| Crystal | Symmetry | Functional | Remark | Result |
|---|---|---|---|---|
| Rh8Zn3Si5 | Pm | DFT-r2SCAN | - | volume of the unit cell (16 atoms) 221.9 Å³; volume per atom 13.87 Å³ |
| Ca3 N1 P1 | P6_3/mmc, no. 194 | DFT (LDA) | - | conventional cell volume (Z = 2) 201.0 Å³; volume per atom 20.10 Å³ |
| Hf1 Se3 Tl2 | P2_1/m, no. 11 | DFT-PBE | - | volume of the conventional unit cell 355.4 Å³; number of formula units Z 2; volume per atom 29.62 Å³ |
| La1 Na1 O6 Pb2 | P4/mmm, no. 123 | MACE-MPA-0 (machine-learned potential) | - | cell volume V (Z = 1) 153.3 Å³ |
| Ca2 Pt3 Rh1 | R-3m, no. 166 | MS-B86bl | - | unit cell volume (hexagonal axes, Z = 3) 330.4 Å³ |
| Mo4AuC2As | P-6m2 | SCAN | - | unit-cell volume (8 atoms) 108.3 Å³ |
| Au4 La3 Si4 | Immm, no. 71 | DFT-r2SCAN | - | cell volume 475.6 Å³; number of atoms in the cell 22; volume per atom 21.62 Å³ |
| Bi1 S3 Sb1 | C2, no. 5 | PET-OMAD-S (machine-learned potential) | doubtful: it relaxed to a cell whose proportions differ from the given one's by over 8% | unit cell volume 489.5 Å³; number of formula units Z 4 |
| Cd6 S1 Se3 Te2 | C2, no. 5 | Stillinger-Weber (force field) | - | volume of the unit cell (Z = 2) 699.8 Å³ |
| Hf1 La1 N3 | Pmmn, no. 59 | DFT-r2SCAN | - | cell volume (10 atoms) 145.3 Å³; volume per atom 14.53 Å³ |
| CsAsF6 | R-3m | DFT-r2SCAN | - | unit cell volume (hexagonal axes) 426.0 Å³; number of atoms in the cell 24; volume per atom 17.75 Å³ |
| Br1 Cl4 I1 Li6 | Cmmm, no. 65 | PET-OMat-S (machine-learned potential) | - | cell volume V 473.3 Å³; number of atoms in the cell 24 |
| Pd8SbP2 | C2/m | PET-OMat-S (machine-learned potential) | - | unit-cell volume (22 atoms) 345.8 Å³ |
| Be1 Ca1 Sm3 | Pm-3m, no. 221 | DFT-r2SCAN | - | unit cell volume (Z = 1) 168.4 Å³ |
| B6 Nb4 V1 | Cmmm, no. 65 | DFT-r2SCAN | - | unit cell volume 230.0 Å³; number of formula units Z 2 |
| zinc-blende InAs | F-43m, no. 216 | DFT-PBE | - | unit cell volume (Z = 4) 236.7 Å³; volume per atom 29.59 Å³ |
| Al1 Ce1 | Cmcm, no. 63 | CHGNet 0.3.0 (machine-learned potential) | - | unit cell volume 367.3 Å³; number of formula units Z 8 |
| Cl2 H1 K1 | I4/mcm, no. 140 | r2SCAN+D3(BJ) | - | unit cell volume (Z = 4) 363.6 Å³; volume per atom 22.72 Å³ |
| As1 Te3 Y3 | P6_3/m, no. 176 | r2SCAN+rVV10 | - | volume of the conventional unit cell 510.0 Å³; number of formula units Z 2; volume per atom 36.43 Å³ |
| Au1 Ga1 S2 | R-3m, no. 166 | DFT-PBEsol | - | unit cell volume (hexagonal axes, 12 atoms) 237.7 Å³ |
| V2O5 | I213 | DFT-PBE | - | volume of the conventional unit cell (Z = 4) 799.1 Å³ |
| B1 NaCl | - | DFT-PBE | - | cell volume V (8 atoms) 185.0 Å³ |
| Hf1 O6 Pb2 Sn1 | P4/mmm, no. 123 | DFT-PBE | - | unit cell volume 141.8 Å³; number of atoms in the cell 10 |
| VO | P63/mmc | r2SCAN+U | - | unit cell volume 39.96 Å³; number of formula units Z 2 |
| P1 Sn1 Sr1 | P4/nmm, no. 129 | HSE12s | - | conventional cell volume 171.2 Å³; number of atoms in the cell 6 |
| fcc Ir | Fm-3m, no. 225 | DFT-PBEsol | - | cell volume V (4 atoms) 56.32 Å³ |
| Cu1 Te2 Y1 | P2/m, no. 10 | r2SCAN+rVV10 | - | volume of the unit cell (Z = 2) 219.9 Å³ |
| Au1 Br6 Cu1 | R-3, no. 148 | DFT-r2SCAN | - | unit-cell volume (hexagonal axes) 644.9 Å³; number of formula units Z 3; volume per atom 26.87 Å³ |
| Na2PdTe2 | C2/m | r2SCAN+rVV10 | - | conventional cell volume 274.2 Å³; number of formula units Z 2; volume per atom 27.42 Å³ |
| Tl2RuCl2Br4 | C2/m | DFT-PBEsol | - | unit cell volume (18 atoms) 485.2 Å³ |
| Cd1 Hg1 Ni4 O8 | I-4m2, no. 119 | PET-OMat-S (machine-learned potential) | - | unit cell volume 326.7 Å³; number of atoms in the cell 28; volume per atom 11.67 Å³ |
| PdSi2 | C2/m | DFT-PBEsol | - | unit cell volume (12 atoms) 184.3 Å³ |